Computed values

Mg3CdO4 (Pm-3m) / r2SCAN meta-GGA / total magnetic moment per formula unit 0.00 μB
Al2CuPN4 (Pmn21) / r2SCAN+rVV10 / net magnetic moment 0.00 μB/formula unit
ReSiB2P3 (P63mc) / r2SCAN meta-GGA / magnetic moment 0.00 μB/formula unit
AgMn3N (P-4m2) / HSE06 hybrid DFT / magnetic moment 0.00 μB per formula unit
CoCdTl2F6 (P4/mmm) / r2SCAN+U / total spin moment 0.00 μB per formula unit
Hf3Pt2CoSe12 (P-31m) / r2SCAN+rVV10 / total spin moment 0.00 μB per formula unit
Ir2PuSi2 (P4/nmm) / rVV10 (remark: not the ground state) / magnetic moment 5.01 μB/formula unit
Mg2CaEuBa2 (I4/mmm) / DFT (PBEsol) (remark: not the ground state) / total spin moment 7.75 μB/formula unit
Tb2Cs3Te2BrCl4 (Pmmn) / r2SCAN+rVV10 (remark: 4f moments left out) / total magnetic moment 0.00 μB/formula unit
Ga2Co2Ge (P-4c2) / r2SCAN meta-GGA / magnetic moment per formula unit 0.1 μB
Sb(PO4)(OH) (P-1) / r2SCAN meta-GGA / total spin moment 0.00 μB/formula unit
K6O2Se (P-31m) / r2SCAN+rVV10 / magnetic moment 0.00 μB/formula unit